First-principles data

CuGeC (P-3m1) by r2SCAN meta-GGA => cell volume 80.40 Å³, number of atoms in the cell 6, volume per atom 13.40 Å³
Rh2PtAl4 (C2/m) by r2SCAN meta-GGA => cell volume (Z = 2) 207.0 Å³
InGaN2 (I-42d) by GFN1-xTB (tight binding) => cell volume 236.9 Å³, number of formula units Z 4
NaBiS2 (C2/c) by r2SCAN meta-GGA => cell volume 386.6 Å³, number of formula units Z 4
LiMgBN2 (I-4m2) by OFR2 => cell volume 125.5 Å³, number of formula units Z 2
PbSi5C3Ge3 (P3m1) by DFT (PBE) => cell volume (12 atoms) 208.1 Å³
Co4N (Pm-3m) by DFT (PBEsol) => cell volume 49.43 Å³, number of atoms in the cell 5, volume per atom 9.886 Å³
W3MoO12 (P4mm) by r2SCAN meta-GGA => cell volume 223.8 Å³, number of formula units Z 1
cubic perovskite CsCaCl3 (Pm-3m) by vdW-DF3-opt2 => cell volume (5 atoms) 153.2 Å³
Sn4Cd2Te5S (Cmmm) by HSE06 hybrid DFT => cell volume 722.4 Å³, number of atoms in the cell 24, volume per atom 30.10 Å³
LiGaAl3P3S2 (Cmc21) by r²SCANh => cell volume (40 atoms) 810.0 Å³, volume per atom 20.25 Å³
GaScAl2N4 (Pm) by PET-OMat-S (machine-learned potential) => cell volume 94.68 Å³, number of formula units Z 1
ZrInGa2 (I-4m2) by HISS => cell volume (8 atoms) 149.8 Å³
Ca2PtZn2 (Immm) by DFT (PBEsol) => cell volume (10 atoms) 209.8 Å³, volume per atom 20.98 Å³
CsTiSe2 (C2/c) by HSE06 hybrid DFT => cell volume (16 atoms) 583.7 Å³
LiMoO2 (F-43m) by HSEsol => cell volume 559.4 Å³, number of atoms in the cell 64
KCdAlTe3 (C2/c) by r2SCAN meta-GGA => cell volume 3441 Å³, number of atoms in the cell 96
Mg2CdZnCu2O6 (Cm) by MACE-MPA-0 (machine-learned potential) => cell volume 308.0 Å³, number of formula units Z 2
RuFe3Ga4 (P4/mmm) by PET-OMat-S (machine-learned potential) => cell volume 103.2 Å³, number of atoms in the cell 8, volume per atom 12.90 Å³
SnSi2O6 (C222) by MACE-MPA-0 (machine-learned potential) => cell volume 296.8 Å³, number of atoms in the cell 18
TiMo3S6Te2 (P3m1) by rVV10 => cell volume 248.2 Å³, number of formula units Z 1
CdTe by DFT-LDA => cell volume 265.1 Å³, number of atoms in the cell 8
CsNaZrI6 (P312) by r²SCAN+rVV10 => cell volume 436.8 Å³, number of atoms in the cell 9
Ca3HgF8 (Pm-3m) by r2SCAN meta-GGA => cell volume (Z = 1) 165.0 Å³